{"compound": "Mg2YAsO6", "space_group": "R3", "method": "r2SCAN", "unit cell volume (hexagonal axes) [Å³]": 325.7, "number of formula units Z": 3}
{"compound": "ZnMnS2", "space_group": "P3m1", "method": "r²SCAN+rVV10", "volume of the conventional unit cell [Å³]": 81.00, "number of atoms in the cell": 4}
{"compound": "delta-Ni2Al3", "space_group": "P-3m1", "method": "MACE-MPA-0 (machine-learned potential)", "cell volume V [Å³]": 69.25, "number of formula units Z": 1, "volume per atom [Å³]": 13.85}
{"compound": "ordered Sn0.25Si0.75", "space_group": "R3m", "method": "GFN1-xTB (tight binding)", "cell volume (hexagonal axes, 12 atoms) [Å³]": 289.4}
{"compound": "RhGa2", "space_group": "Cmcm", "method": "r2SCAN", "conventional cell volume [Å³]": 545.0, "number of formula units Z": 12, "volume per atom [Å³]": 15.14}
{"compound": "Ta2RuPt6", "space_group": "C2/m", "method": "r2SCAN", "conventional cell volume (18 atoms) [Å³]": 278.1}
{"compound": "RuIn2", "space_group": "P4/mmm", "method": "PBEsol", "volume of the unit cell (3 atoms) [Å³]": 62.15}
{"compound": "TiTa", "space_group": "P-3m1", "method": "rSCAN", "unit-cell volume [Å³]": 71.28, "number of atoms in the cell": 4}
{"compound": "Zr5TaIr2", "space_group": "P-4m2", "method": "PET-OMat-S (machine-learned potential)", "volume of the unit cell [Å³]": 155.4, "number of atoms in the cell": 8}
{"compound": "Pb2NbSnSe6", "space_group": "P4/mmm", "method": "MACE-MPA-0 (machine-learned potential)", "cell volume [Å³]": 284.9, "number of formula units Z": 1}
{"compound": "tin carbide", "space_group": "P63mc", "method": "r2SCAN", "unit cell volume (Z = 4) [Å³]": 128.7}
{"compound": "LaScPd", "space_group": "P4/nmm", "method": "r2SCAN", "volume of the unit cell [Å³]": 151.9, "number of formula units Z": 2}
{"compound": "barium orthogermanate", "space_group": "Fddd", "method": "r2SCAN", "unit-cell volume [Å³]": 1036, "number of atoms in the cell": 56}
{"compound": "AgCu2Al3", "space_group": "Fmm2", "method": "vdW-DF-C09", "unit cell volume (24 atoms) [Å³]": 355.9, "volume per atom [Å³]": 14.83}
{"compound": "AuAlTe2", "space_group": "I-42d", "method": "r2SCAN", "unit cell volume (16 atoms) [Å³]": 480.3}
{"compound": "W6ZnSiTe6", "space_group": "P-6", "method": "PET-OMAD-S (machine-learned potential)", "cell volume [Å³]": 311.5, "number of formula units Z": 1, "volume per atom [Å³]": 22.25}
{"compound": "Cs2NaCrCl6", "space_group": "Fm-3m", "method": "HSE06", "volume of the conventional unit cell (Z = 4) [Å³]": 1124}
{"compound": "La2RhNiB2N2", "space_group": "P-4m2", "method": "SCAN", "unit cell volume [Å³]": 106.7, "number of atoms in the cell": 8, "volume per atom [Å³]": 13.33}
{"compound": "ordered Ge3.5Si2.5C", "space_group": "R3m", "method": "r2SCAN", "unit-cell volume (hexagonal axes) [Å³]": 783.4, "number of atoms in the cell": 42}
{"compound": "Ba2CeWS6", "space_group": "P4/mmm", "method": "PBEsol", "cell volume V (10 atoms) [Å³]": 248.8, "volume per atom [Å³]": 24.88}
{"compound": "Ag3NbSe2Te2", "space_group": "Cmm2", "method": "SevenNet-0 (machine-learned potential)", "unit-cell volume (16 atoms) [Å³]": 513.8, "volume per atom [Å³]": 32.11}
{"compound": "1T-HfS2", "space_group": "P-3m1", "method": "PET-MAD-S 1.6+D3(BJ) (machine-learned potential)", "unit cell volume [Å³]": 67.09, "number of formula units Z": 1}
{"compound": "Ba5Bi2Te2", "space_group": "R3", "method": "r²SCAN+rVV10", "unit cell volume (hexagonal axes, 81 atoms) [Å³]": 3468}
{"compound": "KBa2Nb4O12", "space_group": "I4/mmm", "method": "r2SCAN", "unit cell volume [Å³]": 521.7, "number of atoms in the cell": 38}
{"compound": "potassium hexafluoronickelate(IV)", "space_group": "Fm-3m", "method": "r2SCAN", "unit cell volume (Z = 4) [Å³]": 515.3}
{"compound": "Zr2WMn3", "space_group": "R-3m", "method": "r2SCAN", "conventional cell volume (hexagonal axes, 18 atoms) [Å³]": 288.9}
{"compound": "KNaH4N2", "space_group": "Pm", "method": "LDA", "unit cell volume [Å³]": 85.05, "number of formula units Z": 1, "volume per atom [Å³]": 10.63}
{"compound": "Ti3TaNb2Ru6", "space_group": "P-3m1", "method": "SevenNet-l3i5 (machine-learned potential)", "cell volume V (12 atoms) [Å³]": 185.4}
{"compound": "TiAl2Si", "space_group": "I4/mmm", "method": "r2SCAN", "volume of the unit cell [Å³]": 118.6, "number of atoms in the cell": 8, "volume per atom [Å³]": 14.82}
{"compound": "MgZn5CdSe7", "space_group": "Cm", "method": "MACE-MPA-0 (machine-learned potential)", "cell volume V [Å³]": 701.0, "number of atoms in the cell": 28}
{"compound": "alpha-iron tetraphosphide", "method": "r²SCAN+D4", "unit-cell volume [Å³]": 426.6, "number of formula units Z": 6}
{"compound": "EuCdP2O7", "space_group": "P-1", "method": "r2SCAN", "unit cell volume [Å³]": 282.9, "number of atoms in the cell": 22}